Computed values

| Crystal | Space group | Case | Theory | Remark | Result |
|---|---|---|---|---|---|
| triclinic Mg7Be8InS16 | P1, No. 1 | - | DFT-r2SCAN | - | ion-clamped dielectric constant (r²SCAN) 4.97 |
| Ni3Al on amorphous Al2O3 | - | - | DFT-r2SCAN | a learned potential made the glass | separated-electrode WF 4.38 eV; work of adhesion Wad for rigid separation 1.53 J/m^2 |
| K2Cu2TiS4 | P42/mcm | - | r2SCAN+rVV10 | - | bulk modulus B 41 GPa |
| tetragonal NaCa2Ga2N2F | P4/nmm, No. 129 | - | DFT-r2SCAN | - | net magnetization 0.00 Bohr magnetons per atom |
| monoclinic SrLaMgTaO6(010) surface | Pc, No. 7 | O termination above O and La | DFT-r2SCAN | - | O surface-atom displacement along the outward normal, referenced to the slab center -0.31 Å |
| orthorhombic Cs4NiPdSbP3 | Amm2, No. 38 | temperature: 300 | Boltzmann equation in r2SCAN | - | orientationally averaged κ_lat at 300 K from r2SCAN 0.28 W/m-K; r2SCAN BTE phonon thermal conductivity κph in the direction of poorest heat conduction at 300 K 0.19 W/m-K; anisotropy factor κ_lat(max)/κ_lat(min) at T = 300 K from the BTE with the r2SCAN meta-GGA 1.80; average relative linewidth ⟨Γ/ω⟩ at 300 K from the r2SCAN phonon Boltzmann equation 5.98 %; wave-like tunneling fraction of the lattice thermal conductivity at 300 K from the Boltzmann transport equation with r2SCAN 42.52 % |
| rhombohedral RbYS2 | R-3m, No. 166 | point defect Rb_Y | r2SCAN+rVV10 with HSE06 band edges | further charges may be stable | zero-phonon line for electron capture in charge state -1 2.20 eV; Franck–Condon shift for electron capture at charge -1 0.54 eV; average vibrational quantum for electron capture by a centre of charge -1 24 meV; lower limit of the Huang-Rhys parameter for electron capture at q = -1 22.1; classical energy barrier to non-radiative electron capture by the defect in charge state -1 1.27 eV; PL band maximum ħω_max for radiative capture of a CBM electron in charge state -1 1.66 eV |
| rhombohedral In3AlO6 | R-3, No. 148 | T = 600 K | DFT-r2SCAN | - | a-axis κph within one 100 nm crystallite 4.1 W/m-K; lattice thermal conductivity κL of an individual 100 nm crystallite along the b axis 4.1 W/m-K; κL ∥ c (within one 100 nm grain) 3.3 W/m-K |
| tetragonal U2Pd2Sn | P4/mbm, No. 127 | - | DFT-r2SCAN | - | 6d-projected electron count per U site in the occupied bands 2.5; centroid of the occupied U 6d PDOS (EF = 0) -2.70 eV; 5f-projected electron count per U site in the occupied bands 3.0; centroid of the occupied U 5f PDOS (EF = 0) -0.53 eV; 4d-projected electron count per Pd site in the occupied bands 9.1; centroid of the occupied Pd 4d PDOS (EF = 0) -3.81 eV |
| SnPb3STe3 | Pmm2 | - | DFT-r2SCAN | - | softest optical mode frequency at q = 0 (negative if unstable) 26.97 cm-1 |
| orthorhombic CaSn2Te3 | Immm, No. 71 | T = 300 K | r2SCAN+rVV10 | - | a-axis phonon thermal conductivity κph 1.3 W/m-K; phonon thermal conductivity along b 2.3 W/m-K; κL,c 1.1 W/m-K |
| tetragonal NiAuZn2 | P4/mmm, No. 123 | - | DFT-r2SCAN | - | nickel electric field gradient (Vzz) 0.25 ×10²¹ V/m²; (Vxx − Vyy)/Vzz at the Ni site 0.02; Ni NQCC (absolute value) 0.961 MHz; highest zero-field quadrupole resonance frequency of the Ni nuclei 0.481 MHz; zinc electric field gradient (Vzz) 0.13 ×10²¹ V/m² |
| rock salt magnesium sulfide | Fm-3m, No. 225 | point defect Cl_S | r2SCAN with HSE06 band edges | further charges may be stable | charge-state transition level (+1/0) referenced to the VBM 3.78 eV; charge-state transition level (+1/0) under the CBM 0.02 eV |
| tetragonal HfPtAg2 | I4/mmm, No. 139 | using the HfPtPd2 cell parameters | SOGGA | - | average DOS within approximately ±0.2 eV of the Fermi level 0.437 states/eV per atom; average Fermi velocity 4.623 10⁵ m/s |
| Zr3GeO8(001) with a Ta3Al2C(100) overlayer | - | - | r2SCAN+rVV10 | - | closest atomic contact across the interface 1.76 Å; interfacial dipole shift 0.12 eV |
| Nb2Pd9Ga | P4/mmm | - | DFT-r2SCAN | - | 4d-projected electron count per Nb site in the occupied bands 4.0; centroid of the occupied Nb 4d PDOS (EF = 0) -3.71 eV; 4d-projected electron count per Pd site in the occupied bands 9.2; centroid of the occupied Pd 4d PDOS (EF = 0) -3.82 eV; 4s-projected electron count per Ga site in the occupied bands 1.3; centroid of the occupied Ga 4s PDOS (EF = 0) -6.87 eV |